{"compound": "CsTlMnO3", "space_group": "No. 11", "method": "r2SCAN+U", "unit cell volume (12 atoms) [Å³]": 269.5}
{"compound": "BaRh2SnGe", "space_group": "No. 107", "method": "r2SCAN", "unit cell volume [Å³]": 229.4, "number of formula units Z": 2}
{"compound": "Fe4As2O9", "space_group": "No. 55", "method": "r2SCAN+U", "unit cell volume [Å³]": 386.7, "number of atoms in the cell": 30}
{"compound": "Sc2Zr3S5", "space_group": "No. 187", "method": "r2SCAN+rVV10", "unit cell volume [Å³]": 177.3, "number of formula units Z": 1, "volume per atom [Å³]": 17.73}
{"compound": "HfRuSn", "space_group": "No. 216", "method": "LDA", "cell volume (Z = 4) [Å³]": 242.6, "volume per atom [Å³]": 20.21}
{"compound": "TiNi4", "space_group": "No. 87", "method": "MACE-MPA-0 (machine-learned potential)", "volume of the conventional unit cell [Å³]": 116.8, "number of formula units Z": 2}
{"compound": "Ba2ZrSnO6", "space_group": "No. 148", "method": "rigid-ion Morse (force field)", "conventional cell volume (hexagonal axes) [Å³]": 431.9, "number of formula units Z": 3, "volume per atom [Å³]": 14.40}
{"compound": "vacancy-ordered double perovskite Cs2SnI6", "method": "PW91", "unit cell volume (Z = 4) [Å³]": 1733}
{"compound": "LiMgMoF6", "space_group": "Cm", "method": "r2SCAN+U", "cell volume [Å³]": 218.2, "number of atoms in the cell": 18}
{"compound": "SrTaNO2", "space_group": "No. 46", "method": "SevenNet-l3i5 (machine-learned potential)", "cell volume (Z = 4) [Å³]": 268.5}
{"compound": "BaCu2S2", "space_group": "No. 141", "method": "PBEsol", "unit cell volume (Z = 4) [Å³]": 479.8}
{"compound": "In4AlPAs4", "space_group": "No. 44", "method": "r2SCAN+rVV10", "volume of the unit cell [Å³]": 528.2, "number of formula units Z": 2}